Simulation summary

Task: estimate the r²SCAN+rVV10 shifted to the HSE06 gap result for Y$_7$FeI$_{12}$ [R$\bar{3}$, rhombohedral].
Answer: calculated absorption onset energy minus bandgap 0.18 eV, energy at which direct absorption first reaches 10 per micrometre 2.35 eV, optical absorption coefficient for vertical transitions at a wavelength of 589 nm 4.5 per μm and ideal solar conversion efficiency of a 0.5 micron thick PV cell without phonon-assisted absorption 10.3 %

Task: estimate the r²SCAN+rVV10 shifted to the HSE06 gap result for Rb$_2$HgPdCl$_6$ [I4/mmm, tetragonal].
Answer: calculated absorption onset energy minus bandgap 0.30 eV, energy at which direct absorption first reaches 10 per micrometre 2.19 eV, optical absorption coefficient for vertical transitions at a wavelength of 589 nm 0.00 per μm and ideal solar conversion efficiency of a 0.5 micron thick PV cell without phonon-assisted absorption 16.1 %

Task: estimate the r²SCAN+U+rVV10 shifted to the HSE06 gap result for Na$_6$Mn$_3$Br$_{14}$ [P3, trigonal].
Answer: calculated absorption onset energy minus bandgap 0.05 eV, energy at which direct absorption first reaches 10 per micrometre 1.91 eV, optical absorption coefficient for vertical transitions at a wavelength of 589 nm 7.5 per μm and ideal solar conversion efficiency of a 0.5 micron thick PV cell without phonon-assisted absorption 31.2 %

Q: What does r²SCAN shifted to the HSE06 gap + spin-orbit coupling give for AgBiSe$_2$ [P$\bar{3}$m1, trigonal]?
A: The calculated absorption onset energy minus bandgap is 0.56 eV, the energy at which direct absorption first reaches 10 per micrometre is 1.18 eV, the optical absorption coefficient for vertical transitions at a wavelength of 589 nm is 64 per μm and the ideal solar conversion efficiency of a 0.5 micron thick PV cell without phonon-assisted absorption is 9.6 %.

Q: What does r²SCAN shifted to the HSE06 gap give for Ti$_2$Pd$_2$InSb [I$\bar{4}$2d, tetragonal]?
A: The calculated absorption onset energy minus bandgap is 0.25 eV, the energy at which direct absorption first reaches 10 per micrometre is 1.36 eV, the optical absorption coefficient for vertical transitions at a wavelength of 589 nm is 66 per μm and the ideal solar conversion efficiency of a 0.5 micron thick PV cell without phonon-assisted absorption is 20.2 %.

Task: estimate the r²SCAN shifted to the HSE06 gap result for Cu$_2$CdSiTe$_2$S$_2$ [C2, monoclinic].
Answer: calculated absorption onset energy minus bandgap 0.13 eV, energy at which direct absorption first reaches 10 per micrometre 2.67 eV, optical absorption coefficient for vertical transitions at a wavelength of 589 nm 3.5 per μm and ideal solar conversion efficiency of a 0.5 micron thick PV cell without phonon-assisted absorption 25.7 %

Task: estimate the r²SCAN+rVV10 shifted to the HSE06 gap result for ZnInAlSe4 [I-4].
Answer: calculated absorption onset energy minus bandgap 0.03 eV, energy at which direct absorption first reaches 10 per micrometre 3.33 eV, optical absorption coefficient for vertical transitions at a wavelength of 589 nm 0.00 per μm and ideal solar conversion efficiency of a 0.5 micron thick PV cell without phonon-assisted absorption 10.7 %

Q: What does r²SCAN shifted to the HSE06 gap + spin-orbit coupling give for NaSbTe2 [R-3m]?
A: The calculated absorption onset energy minus bandgap is 0.25 eV, the energy at which direct absorption first reaches 10 per micrometre is 1.45 eV, the optical absorption coefficient for vertical transitions at a wavelength of 589 nm is 36 per μm and the ideal solar conversion efficiency of a 0.5 micron thick PV cell without phonon-assisted absorption is 24.8 %.

Task: estimate the r²SCAN shifted to the HSE06 gap result for Ba$_2$LuAg$_5$S$_6$ [C2/m, monoclinic].
Answer: calculated absorption onset energy minus bandgap 0.24 eV, energy at which direct absorption first reaches 10 per micrometre 3.22 eV, optical absorption coefficient for vertical transitions at a wavelength of 589 nm 0.00 per μm and ideal solar conversion efficiency of a 0.5 micron thick PV cell without phonon-assisted absorption 10.6 %

Task: estimate the r²SCAN shifted to the HSE06 gap + spin-orbit coupling result for Na3BaCa2BiSb2 [Amm2].
Answer: calculated absorption onset energy minus bandgap 0.51 eV, energy at which direct absorption first reaches 10 per micrometre 1.91 eV, optical absorption coefficient for vertical transitions at a wavelength of 589 nm 18 per μm and ideal solar conversion efficiency of a 0.5 micron thick PV cell without phonon-assisted absorption 19.6 %

Q: What does r²SCAN+U shifted to the HSE06 gap give for Sr$_4$AlMoO$_8$ [Cmmm, orthorhombic]?
A: The calculated absorption onset energy minus bandgap is 0.81 eV, the energy at which direct absorption first reaches 10 per micrometre is 3.35 eV, the optical absorption coefficient for vertical transitions at a wavelength of 589 nm is 0.038 per μm and the ideal solar conversion efficiency of a 0.5 micron thick PV cell without phonon-assisted absorption is 4.8 %.

Q: What does r²SCAN+rVV10 shifted to the HSE06 gap give for BaAu$_2$SiTe$_4$ [I222, orthorhombic]?
A: The calculated absorption onset energy minus bandgap is 1.19 eV, the energy at which direct absorption first reaches 10 per micrometre is 2.35 eV, the optical absorption coefficient for vertical transitions at a wavelength of 589 nm is 4.7 per μm and the ideal solar conversion efficiency of a 0.5 micron thick PV cell without phonon-assisted absorption is 7.6 %.

Task: estimate the r²SCAN shifted to the HSE06 gap + spin-orbit coupling result for BiAsS$_3$ [Pnma, orthorhombic].
Answer: calculated absorption onset energy minus bandgap 0.19 eV, energy at which direct absorption first reaches 10 per micrometre 1.59 eV, optical absorption coefficient for vertical transitions at a wavelength of 589 nm 27 per μm and ideal solar conversion efficiency of a 0.5 micron thick PV cell without phonon-assisted absorption 18.1 %

Task: estimate the r²SCAN+rVV10 shifted to the HSE06 gap result for LiUI$_6$ [C2, monoclinic].
Answer: calculated absorption onset energy minus bandgap 0.11 eV, energy at which direct absorption first reaches 10 per micrometre 2.05 eV, optical absorption coefficient for vertical transitions at a wavelength of 589 nm 11 per μm and ideal solar conversion efficiency of a 0.5 micron thick PV cell without phonon-assisted absorption 25.3 %

Task: estimate the r²SCAN+rVV10 shifted to the HSE06 gap result for Pt$_2$Se$_3$S [P$\bar{3}$m1, trigonal].
Answer: calculated absorption onset energy minus bandgap 0.60 eV, energy at which direct absorption first reaches 10 per micrometre 1.29 eV, optical absorption coefficient for vertical transitions at a wavelength of 589 nm 63 per μm and ideal solar conversion efficiency of a 0.5 micron thick PV cell without phonon-assisted absorption 4.4 %

Task: estimate the r²SCAN+rVV10 shifted to the HSE06 gap result for K2NaSbSe4 [I-42m].
Answer: calculated absorption onset energy minus bandgap 0.56 eV, energy at which direct absorption first reaches 10 per micrometre 3.04 eV, optical absorption coefficient for vertical transitions at a wavelength of 589 nm 0.00 per μm and ideal solar conversion efficiency of a 0.5 micron thick PV cell without phonon-assisted absorption 7.0 %

Task: estimate the r²SCAN shifted to the HSE06 gap + spin-orbit coupling result for SrPb$_5$S$_6$ [C2/m, monoclinic].
Answer: calculated absorption onset energy minus bandgap 0.18 eV, energy at which direct absorption first reaches 10 per micrometre 1.70 eV, optical absorption coefficient for vertical transitions at a wavelength of 589 nm 22 per μm and ideal solar conversion efficiency of a 0.5 micron thick PV cell without phonon-assisted absorption 27.8 %

Q: What does r²SCAN shifted to the HSE06 gap give for LiSc2TaN4 [Fmm2]?
A: The calculated absorption onset energy minus bandgap is 0.69 eV, the energy at which direct absorption first reaches 10 per micrometre is 2.98 eV, the optical absorption coefficient for vertical transitions at a wavelength of 589 nm is 1.1 per μm and the ideal solar conversion efficiency of a 0.5 micron thick PV cell without phonon-assisted absorption is 13.0 %.

Task: estimate the r²SCAN+rVV10 shifted to the HSE06 gap result for Au3K2RbSb2 [R-3m].
Answer: calculated absorption onset energy minus bandgap 0.12 eV, energy at which direct absorption first reaches 10 per micrometre 2.04 eV, optical absorption coefficient for vertical transitions at a wavelength of 589 nm 17 per μm and ideal solar conversion efficiency of a 0.5 micron thick PV cell without phonon-assisted absorption 28.7 %

Task: estimate the r²SCAN+rVV10 shifted to the HSE06 gap result for UAsSe$_4$ [P2/m, monoclinic].
Answer: calculated absorption onset energy minus bandgap 0.25 eV, energy at which direct absorption first reaches 10 per micrometre 2.31 eV, optical absorption coefficient for vertical transitions at a wavelength of 589 nm 5.2 per μm and ideal solar conversion efficiency of a 0.5 micron thick PV cell without phonon-assisted absorption 23.1 %

Q: What does r²SCAN+U shifted to the HSE06 gap give for LiNi$_2$TeO$_6$ [R3, rhombohedral]?
A: The calculated absorption onset energy minus bandgap is 0.11 eV, the energy at which direct absorption first reaches 10 per micrometre is 2.46 eV, the optical absorption coefficient for vertical transitions at a wavelength of 589 nm is 0.00 per μm and the ideal solar conversion efficiency of a 0.5 micron thick PV cell without phonon-assisted absorption is 13.6 %.

Task: estimate the r²SCAN shifted to the HSE06 gap result for imiterite Ag$_2$HgS$_2$.
Answer: calculated absorption onset energy minus bandgap 0.24 eV, energy at which direct absorption first reaches 10 per micrometre 2.87 eV, optical absorption coefficient for vertical transitions at a wavelength of 589 nm 3.3 per μm and ideal solar conversion efficiency of a 0.5 micron thick PV cell without phonon-assisted absorption 23.7 %

Q: What does r²SCAN+rVV10 shifted to the HSE06 gap give for Rb$_2$SeS$_2$ [Cmc2$_1$, orthorhombic]?
A: The calculated absorption onset energy minus bandgap is 0.08 eV, the energy at which direct absorption first reaches 10 per micrometre is 3.06 eV, the optical absorption coefficient for vertical transitions at a wavelength of 589 nm is 0.57 per μm and the ideal solar conversion efficiency of a 0.5 micron thick PV cell without phonon-assisted absorption is 18.4 %.

Q: What does r²SCAN shifted to the HSE06 gap give for NbBaF6 [C2/m]?
A: The calculated absorption onset energy minus bandgap is 3.68 eV, the energy at which direct absorption first reaches 10 per micrometre is 7.88 eV, the optical absorption coefficient for vertical transitions at a wavelength of 589 nm is 0.00 per μm and the ideal solar conversion efficiency of a 0.5 micron thick PV cell without phonon-assisted absorption is 1.4 %.

Q: What does r²SCAN+U+rVV10 shifted to the HSE06 gap give for K$_2$MnAuBr$_6$ [I4/m, tetragonal]?
A: The calculated absorption onset energy minus bandgap is 0.19 eV, the energy at which direct absorption first reaches 10 per micrometre is 1.52 eV, the optical absorption coefficient for vertical transitions at a wavelength of 589 nm is 22 per μm and the ideal solar conversion efficiency of a 0.5 micron thick PV cell without phonon-assisted absorption is 25.3 %.

Task: estimate the r²SCAN shifted to the HSE06 gap result for SnGeSi$_2$ [I$\bar{4}$2d, tetragonal].
Answer: calculated absorption onset energy minus bandgap 0.84 eV, energy at which direct absorption first reaches 10 per micrometre 2.35 eV, optical absorption coefficient for vertical transitions at a wavelength of 589 nm 2.5 per μm and ideal solar conversion efficiency of a 0.5 micron thick PV cell without phonon-assisted absorption 11.8 %

Task: estimate the r²SCAN+rVV10 shifted to the HSE06 gap result for C$_{21}$H$_{15}$BrO [Cc, monoclinic].
Answer: calculated absorption onset energy minus bandgap 0.02 eV, energy at which direct absorption first reaches 10 per micrometre 2.93 eV, optical absorption coefficient for vertical transitions at a wavelength of 589 nm 0.00 per μm and ideal solar conversion efficiency of a 0.5 micron thick PV cell without phonon-assisted absorption 5.5 %

Task: estimate the r²SCAN+rVV10 shifted to the HSE06 gap result for BaSeCl [Immm, orthorhombic].
Answer: calculated absorption onset energy minus bandgap 2.27 eV, energy at which direct absorption first reaches 10 per micrometre 4.59 eV, optical absorption coefficient for vertical transitions at a wavelength of 589 nm 0.00 per μm and ideal solar conversion efficiency of a 0.5 micron thick PV cell without phonon-assisted absorption 0.5 %

Task: estimate the r²SCAN+U shifted to the HSE06 gap result for BaTmFe$_4$O$_7$ [P2$_1$, monoclinic] (remark: 4f levels left out).
Answer: calculated absorption onset energy minus bandgap 0.03 eV, energy at which direct absorption first reaches 10 per micrometre 2.63 eV, optical absorption coefficient for vertical transitions at a wavelength of 589 nm 0.00 per μm and ideal solar conversion efficiency of a 0.5 micron thick PV cell without phonon-assisted absorption 14.5 %

Q: What does r²SCAN+U shifted to the HSE06 gap give for Bi$_2$NiPdO$_6$ [P2$_1$/c, monoclinic]?
A: The calculated absorption onset energy minus bandgap is 0.12 eV, the energy at which direct absorption first reaches 10 per micrometre is 2.29 eV, the optical absorption coefficient for vertical transitions at a wavelength of 589 nm is 4.5 per μm and the ideal solar conversion efficiency of a 0.5 micron thick PV cell without phonon-assisted absorption is 23.5 %.

Task: estimate the r²SCAN shifted to the HSE06 gap result for InAlP$_2$ [P$\bar{4}$m2, tetragonal].
Answer: calculated absorption onset energy minus bandgap 0.25 eV, energy at which direct absorption first reaches 10 per micrometre 3.34 eV, optical absorption coefficient for vertical transitions at a wavelength of 589 nm 0.00 per μm and ideal solar conversion efficiency of a 0.5 micron thick PV cell without phonon-assisted absorption 10.1 %

Task: estimate the r²SCAN+rVV10 shifted to the HSE06 gap result for KInSe$_2$ [C2/c, monoclinic].
Answer: calculated absorption onset energy minus bandgap 0.05 eV, energy at which direct absorption first reaches 10 per micrometre 3.39 eV, optical absorption coefficient for vertical transitions at a wavelength of 589 nm 0.00 per μm and ideal solar conversion efficiency of a 0.5 micron thick PV cell without phonon-assisted absorption 10.5 %